First-principles data

## CuNiO2 (space group C2/m)
DFT-r2SCAN results
unit cell volume: 77.84 Å³
number of formula units Z: 2

## TaWNiCu (space group Pmmm)
mBEEF results
unit cell volume (Z = 1): 53.99 Å³

## V4TiC (space group I4/mmm, #139)
DFT-PBEsol results
unit cell volume: 436.0 Å³
number of atoms in the cell: 36

## Mn2FeB4 (space group Immm)
DFT-r2SCAN results
unit cell volume: 114.5 Å³
number of atoms in the cell: 14

## CoIrGe2 (space group P2_1, #4)
DFT-r2SCAN results
unit cell volume: 110.5 Å³
number of formula units Z: 2

## wurtzite germanium carbide
PET-OMAD-S+D3(BJ) (machine-learned potential) results
unit cell volume: 46.72 Å³
number of atoms in the cell: 4

## HgPtCs2 (space group P-3m1, #164)
DFT-r2SCAN results
unit cell volume (4 atoms): 163.6 Å³

## Cu2FI (space group P3m1, #156)
DFT-PBEsol results
unit cell volume: 73.96 Å³
number of atoms in the cell: 4

## Mg5TaN4 (space group P2/c)
DFT-PBEsol results
unit cell volume (20 atoms): 254.8 Å³

## HfTa2W3 (space group Amm2)
DFT-PBEsol results
unit cell volume (12 atoms): 203.6 Å³
volume per atom: 16.96 Å³

## AuCu3-type uranium trialuminide
BLYP results
unit cell volume: 82.24 Å³
number of formula units Z: 1

## LuScO3 (space group C2/m, #12)
MACE-MPA-0 (machine-learned potential) results
unit cell volume (20 atoms): 246.3 Å³

## Al4Cu (space group P-6m2, #187)
MACE-MPA-0 (machine-learned potential) results
unit cell volume: 153.2 Å³
number of formula units Z: 2

## Rh3Ni3O8 (space group P4_332, #212)
DFT-r2SCAN results
unit cell volume: 594.2 Å³
number of formula units Z: 4

## Ga2InN3 (space group Fmm2, #42)
rVV10 results
unit cell volume: 357.7 Å³
number of formula units Z: 4

## TiCdO2S (space group P4/mmm, #123)
optB86b-vdW results
unit cell volume: 73.53 Å³
number of atoms in the cell: 5